Calculated properties

LiZr2Ir2CuSn2 [R3m], temperature: 600, bands: hse06, carriers: holes, doping: 19 by strained cells' levels (r²SCAN, without spin-orbit coupling) → holes' deformation potential 1.5 eV
InGaAsP [R3m] by strained cells' levels (r²SCAN, without spin-orbit coupling) → holes' deformation potential 3.3 eV
1T-tin diselenide [P-3m1], temperature: 900, bands: hse06, carriers: holes, doping: 19 by strained cells' levels (r²SCAN, without spin-orbit coupling) → holes' deformation potential 2.8 eV
ordered Hg0.5Zn0.5Te [I-42d] by strained cells' levels (r²SCAN, without spin-orbit coupling) → holes' deformation potential 2.8 eV
Cs2NaNiPd2RhTe6 [C2/m], temperature: 300, bands: hse06, carriers: holes, doping: 19 by strained cells' levels (r²SCAN, without spin-orbit coupling) → holes' deformation potential 1.6 eV
ordered In0.5Ga0.5N [I-42d] by strained cells' levels (r²SCAN, without spin-orbit coupling) → holes' deformation potential 1.5 eV
K2Mg3SiP4 [Ibam], temperature: 900, bands: hse06, carriers: holes, doping: 19 by strained cells' levels (r²SCAN, without spin-orbit coupling) → holes' deformation potential 2.0 eV
gold monosulfide [P2_1/c], temperature: 600, bands: hse06, carriers: holes, doping: 19 by strained cells' levels (r²SCAN, without spin-orbit coupling) → holes' deformation potential 2.1 eV
ZnGaAlGeN4 [I-4], temperature: 600, bands: hse06, carriers: holes, doping: 21 by strained cells' levels (r²SCAN, without spin-orbit coupling) → holes' deformation potential 1.3 eV
PbSnGeTe3 [Cm], temperature: 600, bands: hse06, carriers: holes, doping: 19 by strained cells' levels (r²SCAN, without spin-orbit coupling) → holes' deformation potential 3.2 eV